Calculated properties

crystal  space group  functional  remark  total spin moment [μB per formula unit]
pyrite-type nickel diselenide  -  r2SCAN+rVV10  in its own antiferromagnetic order  0.00
KNa2PO4  Pmn21  DFT-r2SCAN  -  0.00
VBr$_{3}$ (vanadium(III) bromide)  P-1, No. 2  r2SCAN+U+rVV10  the magnetic order is undecided  2.0
Na2Mn2O3  P43212  r2SCAN+U  -  0.00